Calculated properties

Formula  Space group  Case  Functional  E_form (E_F at midgap) [eV]
Cd2TeSe  P-4m2  N on Se's site, in the growth that favours it most  r2SCAN+rVV10 with HSE06 band edges  2.91
AgGaP2Se6  P-31c, No. 163  As_Se, at the allowed chemical potentials that minimize its formation energy  r2SCAN+rVV10 with HSE06 band edges  1.04
auric oxide (Au2O3)  Fdd2, No. 43  N_O, 16b site (0.02, 0.33, 0.13), in equilibrium with the compound's decomposition products  r2SCAN with HSE06 band edges  3.39
ferroelectric lithium tantalate  -  F_i, at the allowed chemical potentials that minimize its formation energy  r2SCAN with HSE06 band edges  2.61